First-principles data

| Crystal | Symmetry | Case | Functional | Result |
|---|---|---|---|---|
| RaBiO(BO3) | Pnma | - | r²SCAN | avg. Bader charge (Ra) 1.68 e; avg. Bader charge (Bi) 1.78 e; avg. Bader charge (B) 2.39 e; avg. Bader charge (O) -1.46 e |
| Sr2NF | Fd-3m | C on N's site | DD-RSH-CAM | (0/+) donor level above the valence band 1.69 eV; (0/+) donor level below the conduction band 1.60 eV; (-/0) acceptor level above the valence band 2.60 eV; (-/0) acceptor level below the conduction band 0.70 eV |